Calculations on tetragonal BeSiP<sub>2</sub> (space group I-42d) with DFT (r2SCAN) yield a unit cell volume (16 atoms) of 267.0 Å³.

Calculations on ZrFeC2 (space group P4/nmm) with rVV10 yield a volume of the conventional unit cell (Z = 2) of 83.70 Å³.

Calculations on Ge6Si5C (space group P3m1) with DFT (LDA) yield a cell volume V of 233.6 Å³, a number of atoms in the cell of 12 and a volume per atom of 19.46 Å³.

With revPBE, we obtain for orthorhombic GdNi intermetallic (space group Cmcm) a conventional cell volume of 170.0 Å³, a number of atoms in the cell of 8 and a volume per atom of 21.25 Å³.